1. CuSbSn (space group No. 129): DFT-PBEsol cell volume 134.3 Å³, number of atoms in the cell 6, volume per atom 22.38 Å³
2. O5PW (space group No. 129): DFT-PBEsol cell volume V (Z = 2) 160.6 Å³
3. Al2RhRu2Ti (space group No. 99): WC cell volume V 82.34 Å³, number of atoms in the cell 6
4. Ni2RhSn (space group No. 123): DFT-PBEsol unit cell volume 53.40 Å³, number of formula units Z 1